Simulation summary

Calculations on hexagonal ScWCN [P6$_3$mc] with r2SCAN yield a total magnetic moment of 0.00 μB per formula unit.
Calculations on orthorhombic Y$_3$Ni$_6$Si$_5$ [Immm] with r2SCAN yield a total magnetic moment of 0.00 μB per formula unit.
With PBE, we obtain for tetragonal Sr$_2$ScO$_4$ [I4/mmm] a total magnetic moment of 1.00 μB per formula unit.
With r2SCAN, we obtain for tetragonal Fe$_9$GaGe$_2$ [P4/mmm] a total magnetic moment of 22.70 μB per formula unit.
With r2SCAN+rVV10, we obtain for orthorhombic ThTaN$_3$ [Pnma] a total magnetic moment of 0.00 μB per formula unit.
Calculations on triclinic FeGeSi$_{30}$ [P1] with r2SCAN yield a total magnetic moment of 0.00 μB per formula unit.
With PBEsol, we obtain for tetragonal TbMnSb$_2$ [P4/nmm] (remark: another spin order may be lower) a total magnetic moment of 5.76 μB per formula unit.
With r2SCAN, we obtain for orthorhombic iron orthovanadate (FeVO$_4$) [F222] a total magnetic moment of 0.00 μB per formula unit.
With r2SCAN, we obtain for orthorhombic Gd$_3$Zn$_{11}$ [Immm] a total magnetic moment of 22.67 μB per formula unit.
With r2SCAN+rVV10, we obtain for CsRuBr6 [F-43m] a total magnetic moment of 0.00 μB per formula unit.
Calculations on Ni4Zn [R-3m] with r2SCAN (remark: doubtful; other calculations of this phase find no net moment) yield a total magnetic moment of 2.37 μB per formula unit.
With LDA, we obtain for H4MnO2Br2 [C2/m] (remark: not the ground state) a total magnetic moment of 5.00 μB per formula unit.
With r2SCAN, we obtain for tetragonal ThIr$_2$BeSi [P4/nmm] a total magnetic moment of 0.00 μB per formula unit.
Calculations on OsIr7Al8 [Pm-3m] with PBEsol yield a total magnetic moment of 0.00 μB per formula unit.
With r2SCAN+SOC, we obtain for CaMnAu2 [Fm-3m] (remark: another spin order may be lower) a total magnetic moment of 4.54 μB per formula unit.
With PBEsol, we obtain for Ti5Nb [Cm] a total magnetic moment of 0.00 μB per formula unit.
Calculations on orthorhombic BaNi$_2$Sc$_8$O$_{15}$ [Cmc2$_1$] with r2SCAN+U (remark: the magnetic order is undecided) yield a total magnetic moment of 0.00 μB per formula unit.
With PBE, we obtain for orthorhombic Ba$_2$GeS$_4$ [Ama2] a total magnetic moment of 0.00 μB per formula unit.
With r2SCAN+U+rVV10, we obtain for monoclinic cobalt(II) metaphosphate (CoP$_2$O$_6$) [C2/c] a total magnetic moment of 0.00 μB per formula unit.
With r2SCAN+rVV10, we obtain for orthorhombic CsBi$_2$ClF$_6$ [Pnnm] a total magnetic moment of 0.00 μB per formula unit.
Calculations on monoclinic Se$_2$S [C2] with r2SCAN+rVV10 yield a total magnetic moment of 0.00 μB per formula unit.
Calculations on cubic Al$_2$Mo [Fm$\bar{3}$m] with PBEsol (remark: doubtful; another spin order may be lower) yield a total magnetic moment of 0.67 μB per formula unit.
Calculations on orthorhombic PdP$_2$Br$_4$ [Immm] with rev-vdW-DF2 yield a total magnetic moment of 0.00 μB per formula unit.
With r2SCAN+D4, we obtain for (C2Cl6)(Cl2)2(NH3)2 [P-3m1] a total magnetic moment of 0.00 μB per formula unit.